Crystal  Space group  Case  Theory  Total magnetic moment per atom [μB/atom]  experiment
Co-Pt-Ni compound Co₂PtNi₄  Imm2  (0 1 0) slab, 3.5-Å-thick slab  DFT-PBEsol  1.02  -
sodium calcium neptunium oxide Na₂Ca₂NpO₆  C2/m  -  r2SCAN+U  0.09  -
lanthanum gallium phosphide La₂GaP  Cmcm  -  DFT-HSE06  0.00  -
cesium potassium molybdenum fluoride Cs₂KMoF₆  Fm-3m  -  Hartree-Fock  0.30  -
GaBS₃  R-3c  -  DFT-r2SCAN  0.00  -
calcium neptunium hafnium nitride Ca₃NpHf₂N₆  C2/m  -  DFT-r2SCAN  0.00  -
Re₃Se₄F  C2/m  -  r2SCAN+rVV10  0.00  -
HfVS2Se2  P-3m1  on the lattice of HfTaS2Se2  DFT (LDA)  0.13  -
L12 Mn₃Ge  Pm-3m  -  DFT-r2SCAN  2.35  Mn3Ge (D0_22, I4/mmm): saturation moment per atom = 0.23 μB (298 K, composition Mn3.4Ge)
SrCoP₂O₇  P2₁/c  -  r2SCAN+U  0.00  -
Cr-Ir compound CrIr₃  Pm-3m  -  DFT-r2SCAN  0.35  -
iron cobalt germanide FeCo₂Ge₃  Cmmm  -  DFT-r2SCAN  0.00  -